First-principles data

compound, symmetry, case, theory, surface energy [J/m²]
Dy2IrAu intermetallic, "Fm-3m, No. 225", (110) face, r²SCAN, 1.14